[PBE] Ba2GdBiO6 [R-3]: unit cell volume (hexagonal axes) = 497.1 Å³, number of formula units Z = 3, volume per atom = 16.57 Å³
[r2SCAN] cubic strontium zirconate [Pm3̄m]: volume of the conventional unit cell (5 atoms) = 71.34 Å³, volume per atom = 14.27 Å³